Calculated properties

Q: What does HSE06 give for antisite As on the P sublattice (As_P) in As1 Ca8 I4 P3 (R-3m, No. 166)?
A: The transition level above valence band (+1/0) is 0.00 eV and the transition level below conduction band (+1/0) is 2.26 eV.

Q: What does r²SCAN+rVV10 with HSE06 band edges give for an As-for-Se substitution (As_Se) in Rb2 Se2 (P-62m, No. 189) (Wyckoff position 4h (1/3, 2/3, 0.2))?
A: The transition level above valence band (+1/0) is 0.54 eV, the transition level below conduction band (+1/0) is 1.33 eV, the transition level above valence band (0/-1) is 1.81 eV and the transition level below conduction band (0/-1) is 0.07 eV.

Q: What does r²SCAN with HSE06 band edges give for Ga vacancy in HgGa4P4Se (R3m) (site 3a at 0 0 0.59)?
A: The transition level above valence band (+2/0) is 0.10 eV, the transition level below conduction band (+2/0) is 1.53 eV, the transition level above valence band (0/-1) is 0.41 eV and the transition level below conduction band (0/-1) is 1.23 eV.

Q: What does HSE06 give for interstitial Pd in Li2PdO2 (Immm)?
A: The transition level above valence band (-1/-2) is 2.89 eV and the transition level below conduction band (-1/-2) is 0.31 eV.

Task: estimate the r2SCAN result for a complex of a Sr-for-Hf substitution and a Mg-for-Hf substitution (Sr_Hf–Mg_Hf) in ordered Hf0.5Zr0.5O2 (Pc, No. 7) (ordered mixed crystal) (remark: the host may rearrange around Mg_Hf–Sr_Hf(+1)).
Answer: transition level above valence band (+1/0) 0.10 eV

Q: What does r²SCAN with HSE06 band edges give for an O-for-As substitution (O_As) in ordered BeGe0.5Si0.5As2 (I-4, No. 82)?
A: The transition level above valence band (+1/0) is 0.16 eV, the transition level below conduction band (+1/0) is 1.09 eV, the transition level above valence band (0/-1) is 0.66 eV and the transition level below conduction band (0/-1) is 0.60 eV.

Task: estimate the DD-RSH-CAM result for antisite Te on the Hg sublattice (Te_Hg) in cinnabar-type HgTe.
Answer: transition level above valence band (0/-2) 0.67 eV and transition level below conduction band (0/-2) 0.27 eV

Q: What does r2SCAN give for a complex of a N-for-O substitution and an Al-for-Zr substitution (N_O–Al_Zr) in monoclinic ZrO2 (P21/c, No. 14) (remark: the host may rearrange around Al_Zr–N_O(0))?
A: The transition level above valence band (+2/0) is 1.62 eV and the transition level above valence band (0/-2) is 1.72 eV.

Q: What does HSE06 give for a N-for-O substitution (N_O) in scheelite-type ZrGeO4?
A: The transition level above valence band (+1/0) is 1.23 eV, the transition level below conduction band (+1/0) is 4.55 eV, the transition level above valence band (0/-1) is 2.31 eV and the transition level below conduction band (0/-1) is 3.47 eV.

Task: estimate the HSE06 result for interstitial Sc (Sc_i) in 3R-AgScO2 (remark: further charges may be stable).
Answer: transition level above valence band (0/-1) 2.91 eV, transition level below conduction band (0/-1) 0.60 eV, transition level above valence band (-1/-3) 3.39 eV and transition level below conduction band (-1/-3) 0.13 eV

Q: What does r2SCAN give for a vacancy of Ge next to interstitial O in zinc-blende SiGe (F-43m) (an ordered alloy) (remark: the host may rearrange around v_Ge–O_i(-1); v_Ge–O_i(-2) can rearrange into a lower defect; the host may rearrange around v_Ge–O_i(-2); v_Ge–O_i can rearrange into a lower defect)?
A: The transition level above valence band (-1/-2) is 0.64 eV.

Task: estimate the HSE06 result for a F-for-S substitution (F_S) in Cd3 S1 Se2 (Cc, No. 9).
Answer: transition level above valence band (+1/0) 1.67 eV and transition level below conduction band (+1/0) 0.02 eV